DFT results

According to r²SCAN, LaMg11Pt [C2/m] has an elastic stiffness constant C<sub>44</sub> of 45.3 GPa, an elastic stiffness constant C<sub>55</sub> of 30.1 GPa, an elastic stiffness constant C<sub>66</sub> of 17.8 GPa, an elastic stiffness constant C<sub>15</sub> of 2.8 GPa, an elastic stiffness constant C<sub>25</sub> of -6.6 GPa and an elastic stiffness constant C<sub>35</sub> of 0.4 GPa.
At the an optimally tuned hybrid (PBE-based, with a spin-orbit correction) level, orthorhombic WMg<sub>3</sub>N<sub>4</sub> [Pmn2<sub>1</sub>, no. 31] shows a calculated band gap indirectness (E<sub>dir</sub> − E<sub>g</sub>) from the optimally tuned hybrid of 0.11 eV.
According to r2SCAN + SOC, C2H8Br3CdN [P21/c] has a spin-splitting energy ΔE (VB) of 0.00 meV, a spin-splitting parameter α of the valence band of 0.00 eV Å, a CB spin splitting of 0.00 meV and a spin-splitting parameter α of the conduction band of 0.00 eV Å.
At the HSE06 + SOC level, Bi3SbTe6 [R-3m] shows an intrinsic thermopower at 300 K with a scattering rate proportional to the density of states of -78 μV K⁻¹, an intrinsic thermopower at 600 K with a scattering rate proportional to the density of states of -107 μV K⁻¹ and an intrinsic thermopower at 900 K with a scattering rate proportional to the density of states of -107 μV K⁻¹.
According to r²SCAN, orthorhombic Sn<sub>4</sub>PdLa<sub>2</sub> [Amm2, no. 38] has an elastic stiffness constant C<sub>11</sub> of 121 GPa, an elastic stiffness constant C<sub>12</sub> of 34.5 GPa, an elastic stiffness constant C<sub>13</sub> of 51.2 GPa, an elastic stiffness constant C<sub>22</sub> of 107 GPa, an elastic stiffness constant C<sub>23</sub> of 51.8 GPa and an elastic stiffness constant C<sub>33</sub> of 83.6 GPa.
According to r²SCAN, monoclinic Ta<sub>3</sub>LuO<sub>9</sub> [P2<sub>1</sub>/m, no. 11] has a r²SCAN bandgap excluding SOC of 3.94 eV.
At the r2SCAN+rVV10 level, monoclinic UCr<sub>2</sub>Rb<sub>2</sub>S<sub>6</sub> [C2/m, no. 12] shows a magnetisation μ<sub>0M</sub> of 0.34 T.
According to HISS, the (0 0 1) surface of tetragonal VTi<sub>2</sub>CN<sub>2</sub> [I4/mmm, no. 139] (12.7 Å film) has a calculated energy gap of 0.00 eV.
According to r²SCAN, RbNa2InF6 [R3] has a ΔE<sub>hull</sub> of 51 meV per atom, a cohesion energy of 3.99 eV per atom and a D<sub>calc</sub> of 3.76 g/cm³.
According to r²SCAN, tetragonal Cu<sub>2</sub>AsS<sub>4</sub> [I-42m, no. 121] has a magnetisation μ<sub>0M</sub> of 0.053 T and a DOS spin polarization at E<sub>F</sub> of -30 %.
At the Boltzmann equation in the hybrid HSE06 level, tetragonal ordered Ga<sub>0.5</sub>Al<sub>0.5</sub>Sb [I-42d, no. 122] (temperature: 300) shows a direction-averaged lattice thermal conductivity κ<sub>lat</sub> at 300 K from the HSE06 phonon BTE of 45.30 W/m·K, a lowest principal lattice thermal conductivity (LTC) at 300 K from an HSE06 phonon BTE calculation of 43.28 W/m·K, a κ<sub>L</sub>,max/κ<sub>L</sub>,min at 300 K (HSE06, BTE) of 1.07, a mode-averaged relative phonon linewidth ⟨Γ/ω⟩ (HSE06 + BTE, 300 K) of 0.41 % and a HSE06 BTE fraction of phonon thermal conductivity arising from intermode tunneling at 300 K of 0.36 %.
According to HSE12s, In2Sc3P5 [C2/m] has a density of states within about 0.4 eV of the Fermi energy of 0.113 states/eV per atom.
According to GGA-PBEsol, Ti4CoCu8Al3 [P4/mmm] (remark: without LO-TO splitting) has a maximum zone-center phonon frequency (no LO-TO splitting) of 285 cm^-1.
According to ensemble Monte Carlo (on r2SCAN's valleys corrected by HSE06), chalcopyrite InAgS<sub>2</sub> [I-42d, no. 122] has a maximum electron drift velocity of 2.04 10⁷ cm/s, a field strength at which the electron drift velocity rises to 90% of its maximum of 30 kV/cm, an electron mobility parallel to the electric field (Monte Carlo) of 860 cm²/(V s) and an average electron velocity over the first 50 nm at 100 kV/cm of 3.04 10⁷ cm/s.
At the r²SCAN level, MnPd9Pt2 [P4/mmm] shows a volume dependence of the magnetic moment, ∂ln m/∂ln V of 1.24 and a bulk modulus of elasticity of 188 GPa.
According to GGA-PBEsol, orthorhombic In<sub>2</sub>Cd<sub>2</sub>Zn<sub>3</sub>S<sub>8</sub> [F222, no. 22] (-2.4% biaxial strain in the (001) plane) has a strain energy E<sub>s</sub> of 5.743 meV per atom and a mean in-plane stress (negative in compression) of -1.751 GPa.
At the r2SCAN with HSE06 band edges level, Mo incorporated on the As sublattice (MoAs) in monoclinic MgZn<sub>2</sub>As<sub>2</sub>O<sub>8</sub> [P2<sub>1</sub>/c, no. 14] (in the growth that favours it most) shows a defect formation enthalpy with the Fermi energy at midgap of 0.07 eV.
According to r2SCAN+rVV10, 1T-TiSe<sub>2</sub> has a CIELAB lightness of 66, a colour parameter a* of 14, a CIELAB yellow-blue coordinate b* of 10 and a C* of 18.
At the r²SCAN level, ScAgGa4 [Immm] shows a Sc 3d partial density of states at the Fermi level per eV per Sc atom of 0.71, an Ag 4d partial density of states at the Fermi level per eV per Ag atom of 0.058, a Ga 4s partial density of states at the Fermi level per eV per Ga atom of 0.044 and a Ga 4p partial density of states at the Fermi level per eV per Ga atom of 0.22.
At the r²SCAN level, rhombohedral HgCsN<sub>3</sub>O<sub>6</sub> [R3, no. 146] shows a calculated minimum direct band gap of 2.519 eV.
At the r²SCAN level, Rb4Ge3B6O17 [Cc] shows an electron density-of-states effective mass of 0.58 m_0, a N<sub>c</sub> at 300 K of 1.1e+19 per cm³, an energy separation to the next conduction band of 0.20 eV, a hole density-of-states effective mass of 19 m_0, an effective density of states for holes at T = 300 K of 2.2e+21 per cm³ and an energy offset between the first and second valence bands of 0.00 eV.
At the r2SCAN+D3(BJ) level, Bi incorporated on the Zr sublattice (BiZr) (next to 6 Te) in trigonal Zr<sub>3</sub>Se<sub>2</sub>Te<sub>4</sub> [P-3m1, no. 164] (1 in 12) shows a density of states within about 0.4 eV of the Fermi energy of 0.259 states/eV per atom.
According to r²SCAN, tetragonal MoHfN [P4/nmm, no. 129] has a shear modulus G of 157 GPa and a modulus of elasticity of 395 GPa.
According to r2SCAN+rVV10 with HSE06 band edges, the rhombohedral Bi(01-12)/orthorhombic P<sub>2</sub>O<sub>5</sub>(100) interface (remark: this method failed a lab check: a barrier's change between two metals on one substrate) has an n-type Schottky barrier of 0.757 eV and a p-type Schottky barrier of 6.85 eV.
At the r²SCAN level, tetragonal Cu<sub>12</sub>Pd<sub>3</sub>Ni [P4/mmm, no. 123] shows an average QTAIM atomic volume of Ni of 11.6 Å^3, an average QTAIM atomic volume of Pd of 15.5 Å^3 and an average QTAIM atomic volume of Cu of 11.3 Å^3.
At the r²SCAN level, the a-ZrO<sub>2</sub>–crystalline W<sub>3</sub>YN<sub>4</sub> interface, interfacial oxygen 7 nm⁻² (remark: a learned potential made the glass; this method failed its lab check) shows an effective work function of the metal on the dielectric of 4.410 eV.
At the r²SCAN level, the (1 0 0) surface of tetragonal ordered Hf<sub>0.5</sub>Zr<sub>0.5</sub>Au<sub>2</sub> [P4/mmm, no. 123] (terminated by a half-occupied layer of HfAu<sub>2</sub>, with ZrAu<sub>2</sub> beneath) shows an average surface stress (f<sub>xx</sub> + f<sub>yy</sub>)/2 (positive in tension) of 1.7 N/m.
According to r²SCAN, monoclinic Fr<sub>2</sub>SiB<sub>4</sub>O<sub>9</sub> [C2, no. 5] has an electron mass 13° off the c-axis of 0.46 m_0, a m<sub>e</sub>* along b of 0.50 m_0 and an effective mass of electrons at an angle of 13° to the normal of the (100) plane of 0.53 m_0.
At the r2SCAN+rVV10 with HSE06 band edges level, monoclinic LaTaO<sub>4</sub>(100) with a monoclinic La<sub>2</sub>Si<sub>2</sub>O<sub>7</sub>(011) overlayer shows a VBM of La<sub>2</sub>Si<sub>2</sub>O<sub>7</sub> relative to LaTaO<sub>4</sub> of -0.331 eV and a CBM of La<sub>2</sub>Si<sub>2</sub>O<sub>7</sub> relative to LaTaO<sub>4</sub> of 1.62 eV.
According to r²SCAN, PbSi7P10 [P1] has a ΔE<sub>hull</sub> of 0.0 meV per atom, a cohesion energy of 4.03 eV per atom, a D<sub>calc</sub> of 3.20 g/cm³ and a ΔE<sub>f</sub> with SOC of -0.166 eV per atom.
According to r²SCAN, tetragonal GaCd<sub>2</sub>LiS<sub>4</sub> [I-42m, no. 121] has a shear modulus G of 19.8 GPa, a modulus of elasticity of 52.7 GPa, a ν of 0.33, a D<sub>calc</sub> of 3.93 g/cm³, a bulk modulus of elasticity of 52.1 GPa and a universal elastic anisotropy index of 1.1.
At the r²SCAN level, Ta2Pt3 [I4/mmm] (remark: without LO-TO splitting) shows a maximum zone-center phonon frequency (no LO-TO splitting) of 180 cm^-1.